Calculated properties

Compound & Symmetry & System & Theory & Remark & Substitution energy E_sub [eV] \\
\hline
hexagonal YAuO2 & P63/mmc, No. 194 & Al substitutional on Y (Al_Y), 1 of 8 replaced & r²SCAN & - & 2.9 \\
ScSe2 & - & Y substitutional on Sc (Y_Sc) in a sheet, 1 of 12 replaced & PBEsol & - & -0.3 \\
TaMo3 & P4/mmm & Pb substituting for Mo (site 1 of 4), 1 in 24 & r2SCAN+SOC & doubtful: it includes the strain energy of another functional's geometry & 2.8 \\
triclinic Zr2TaMoC4 & P1, No. 1 & Ti substitutional on Ta (Ti_Ta), 1 of 4 replaced & MS0 & doubtful: it includes the strain energy of another functional's geometry & -0.7 \\
CuAu-type NbIr & - & Sn substitutional on Ir (Sn_Ir), 1 of 16 replaced & r²SCAN & doubtful & 0.7 \\
rhombohedral CaCu4As2 & R-3m, No. 166 & Zn substitutional on Cu (Zn_Cu) (next to 4 As and 6 Cu), 1 of 16 replaced & PBEsol & - & 0.1 \\
hexagonal RbLiCrO4 & P63, No. 173 & S substitutional on O (S_O) (5-fold site), 1 of 24 replaced & r²SCAN & - & 2.6 \\
hexagonal MoAl5 & P6322, No. 182 & Au substitutional on Mo (Au_Mo), 1 of 8 replaced & mBEEF & doubtful: it includes the strain energy of another functional's geometry & 1.2 \\
V2CdCl6 & C2/m & Nb substituting for V, 1 in 6 & rMS-RPBEl & not the ground state; doubtful: it includes the strain energy of another functional's geometry & 1.7 \\
1T-silicon ditelluride & - & Nb substitutional on Si (Nb_Si), 1 of 18 replaced & rVV10 & - & -0.9 \\
orthorhombic Cu2GaAlO4 & Imm2, No. 44 & Hg substitutional on Cu (Hg_Cu) (site 2 of 3), 1 of 8 replaced & MACE-MPA-0 (machine-learned potential) & - & 1.3 \\
Mg2Pt9Ag & P4/mmm & Zn substituting for Mg, 1 in 4 & SOGGA11 & - & 1.1 \\